Compound, Space group, Theory, Result
MgZnSc4O8, F-43m, SevenNet-l3i5 (machine-learned potential), unit cell volume 684.5 Å³; number of formula units Z 4
Cu6Ga4S9, P1, LDA, cell volume V (Z = 1) 325.7 Å³
RhPt2Pd, P4/mmm, r2SCAN+rVV10, unit cell volume 58.48 Å³; number of formula units Z 1
Hg5S2Se2Te, Imm2, PET-MAD-S 1.6 (machine-learned potential), unit cell volume 586.9 Å³; number of formula units Z 2
BaIrRhO6, P312, PBEsol, unit cell volume 132.0 Å³; number of atoms in the cell 9
MoP2, C2/m, r2SCAN, conventional cell volume (Z = 4) 175.7 Å³
LiO2Cl, Cmcm, BEEF-vdW, volume of the unit cell (Z = 4) 251.1 Å³
2H-WSe2, P63/mmc, rVV10, conventional cell volume 129.1 Å³; number of atoms in the cell 6